Calculated properties

[r²SCAN] Ca5Si3 [I4/mcm], (001) surface: work function = 3.91 eV
[r²SCAN] YbCd [Pm-3m], (1 1 1) surface plane, Yb-terminated, with Cd beneath: work function = 2.63 eV
[v2-sregTM] YScIrNi [F-43m], (1 1 0) surface plane, 9.2 Å thick film: work function = 3.56 eV
[r²SCAN] Sc5TiN6 [C2/m], (1 3 1) surface plane: work function = 2.55 eV